First-principles data

Sr₁₃Sn₅Te₁₈ (Cm), gap: HSE06, wavelength: 589, thickness: 500 by r2SCAN+rVV10 with independent particles and HSE06's gap -> difference in optical absorption threshold between polarizations 0.85 eV, α at λ = 589 nm 13.20 per μm, maximum theoretical power conversion efficiency (PCE) of a solar absorber layer 500 nm thick 31.3 %, high-frequency dielectric constant ε∞ in the independent-particle approximation 8.68
thoria (Pnma) by an independent-particle absorption spectrum (r2SCAN, shifted to HSE06's gap) -> difference in optical absorption threshold between polarizations 0.10 eV, α at λ = 589 nm 0.00 per μm, birefringence (λ = 589 nm) 0.025, calculated absorption onset offset E_onset − Eg 0.45 eV